Simulation summary

## GePtO4 [#109]
HSEsol results
volume of the conventional unit cell: 235.1 Å³
number of atoms in the cell: 24

## Ba2FeO2F2 [I4/mmm]
r²SCAN results
volume of the conventional unit cell: 240.5 Å³
number of atoms in the cell: 14

## GaHf3 [#223]
PET-OMAD-S (machine-learned potential) results
volume of the conventional unit cell: 157.0 Å³
number of atoms in the cell: 8
volume per atom: 19.62 Å³

## NaK2TeSe2Cl [#38]
r²SCAN+rVV10 results
volume of the conventional unit cell (14 atoms): 419.2 Å³

## CuIrZn4 [#139]
LDA results
volume of the conventional unit cell (Z = 2): 186.0 Å³

## YAgSSe [R-3m]
rMS-RPBEl results
volume of the conventional unit cell (hexagonal axes, Z = 6): 568.0 Å³

## Ag3Ca4Li [#25]
r²SCAN+rVV10 results
volume of the conventional unit cell (Z = 1): 217.6 Å³
volume per atom: 27.20 Å³

## AlPtLa2 [#160]
PBEsol results
volume of the conventional unit cell (hexagonal axes): 285.1 Å³
number of atoms in the cell: 12

## K5AgSe3 [P-62m]
PBEsol results
volume of the conventional unit cell (9 atoms): 321.1 Å³
volume per atom: 35.68 Å³

## CaPbHgO2Cl2 [Cm]
r²SCAN results
volume of the conventional unit cell (Z = 2): 292.0 Å³
volume per atom: 20.86 Å³

## LuTlS2 [#166]
r²SCAN results
volume of the conventional unit cell (hexagonal axes, Z = 3): 300.7 Å³

## GaDy4SbS9 [#41]
rev-vdW-DF2 results
volume of the conventional unit cell: 2587 Å³
number of atoms in the cell: 120
volume per atom: 21.56 Å³